Simulation summary

amorphous silicon strontium oxynitride (Si0.95Sr0.05O1.593N0.238)
functional: DFT-HSE06
remark: a learned potential made the glass
calculated band gap Eg including band-tail states: 4.739 eV